DFT results

Formula	Symmetry	Case	Theory	Remark	Result
Y6PdZn	I4/mmm	-	r²SCAN	-	states at the Fermi level 0.98 per eV per atom
ZnScVO4	C2/m, monoclinic	-	r2SCAN+U shifted to the HSE06 gap	-	onset of direct absorption at 1 per μm 2.94 eV; calculated onset above band gap 0.32 eV; onset of direct absorption at 10 per μm 4.74 eV; direct absorption at 589 nm 0.00 per μm; efficiency of an ideal solar cell 0.5 μm thick by direct absorption 3.2 %
SrCaZn2Si2	P-3m1	-	r²SCAN	-	absorption of a small sphere in water (400 to 700 nm) 17 μm²/μm³; absorption of a small sphere in water (700 to 1350 nm) 2.7 μm²/μm³
Y8Ge5Te	I-4	-	r²SCAN	-	states at the Fermi level per eV per atom of its element (Y 4d) 0.84; states at the Fermi level per eV per atom of its element (Ge 4s) 0.006; states at the Fermi level per eV per atom of its element (Ge 4p) 0.086; states at the Fermi level per eV per atom of its element (Te 5s) 0.007; states at the Fermi level per eV per atom of its element (Te 5p) 0.047
CoFe2Br8	C2/m, monoclinic	-	r2SCAN+U+rVV10	-	volume 29.6 Å³ per atom
Ga2GeO5	Cmcm, orthorhombic	Ga-site Mg	r2SCAN with HSE06 band edges	further charges may be stable	emission width at 300 K (electron capture at charge 0) 0.75 eV
Hf2Zr2Pt3Au	P1, triclinic	-	r²SCAN	-	density of states within about 0.4 eV of the Fermi level 0.763 states/eV per atom; energy relative to the I4mm order -12.44 meV/atom
CoNi3Be5	P3m1, trigonal	-	r²SCAN	-	calculated band gap 0.00 eV
Ag3SiCl2F6	C2/m, monoclinic	-	HSE06	-	calculated gap of one spin 4.04 eV
Ca2PdPtH6	Fm-3m, cubic	-	r²SCAN	-	states at Fermi level with spin-orbit coupling 0.14 per eV per atom
BaLa2In2O7	P42/mnm	-	r2SCAN with HSE06 band edges	-	p type limit above valence band 0.81 eV; n type limit below conduction band 1.06 eV
Ca10MgCd	I4/mmm	-	PET-OMat-S (machine-learned potential)	-	volume 38.1 Å³ per atom
Rb2K2ZnP2	R-3m, rhombohedral	-	r2SCAN+rVV10 shifted to the HSE06 gap	-	calculated onset above band gap 0.88 eV; onset of direct absorption at 10 per μm 2.73 eV; direct absorption at 589 nm 0.32 per μm; efficiency of an ideal solar cell 0.5 μm thick by direct absorption 11.6 %
K16Si7CSe8S16	Cm, monoclinic	-	HSE06	-	calculated band gap with spin-orbit coupling 2.98 eV
PdCu4Ag	Cmmm, orthorhombic	-	r²SCAN	-	colour CIELAB (L*) 84; colour CIELAB (a*) 0.00; colour CIELAB (b*) 5; colour CIELAB (C*) 5
L21 TmCu2In	-	-	r²SCAN	-	electrons per atom (filled shells, Tm 5d) 2.5; band centre from the Fermi level (filled shells, Tm 5d) -2.47 eV; electrons per atom (filled shells, Cu 3d) 9.7; band centre from the Fermi level (filled shells, Cu 3d) -3.17 eV; electrons per atom (filled shells, In 5s) 1.1; band centre from the Fermi level (filled shells, In 5s) -6.29 eV